formula & space group & case & theory & result \\
\hline
tetragonal Ir3 Si1 & I4/mcm & molybdenum dopant on an iridium site (Mo$_{\mathrm{Ir}}$) (12-fold site), on 1 of 24 sublattice sites & r2SCAN+SOC & density of states within about 0.4 eV of the Fermi level 0.584 states/eV per atom \\
triclinic Cu3 Nb1 Ni3 Ru3 Ta2 & P$\bar{1}$ & - & HSE12s & density of states within about 0.4 eV of the Fermi level 0.237 states/eV per atom; energy of mixing from NbRuNiCu and TaRuNiCu in the Pmmm structure 0.047 meV/atom \\